1. BaMgIn2Sn intermetallic (Imm2, orthorhombic): r2SCAN density 5.66 g/cm³
2. AsCuPtS2 (Cmc21, orthorhombic): HSE06 + SOC undoped conductivity over relaxation time (a, 300 K) 0.00052 ×10¹⁸ per Ω m s, undoped conductivity over relaxation time (a, 600 K) 0.096 ×10¹⁸ per Ω m s, undoped conductivity over relaxation time (a, 900 K) 0.75 ×10¹⁸ per Ω m s, undoped conductivity over relaxation time (b, 300 K) 0.00027 ×10¹⁸ per Ω m s, undoped conductivity over relaxation time (b, 600 K) 0.049 ×10¹⁸ per Ω m s, undoped conductivity over relaxation time (b, 900 K) 0.37 ×10¹⁸ per Ω m s